Computed values

| crystal | space group | theory | remark | E$_{mix}$ (ref. CdSe and HgSe, both Fm$\bar{3}$m) [meV per atom] |
|---|---|---|---|---|
| CdHg$_{3}$Se$_{4}$ | Pm$\bar{3}$m | mBEEF | doubtful: the cell and its end members may not have kept one structure | 1.822 |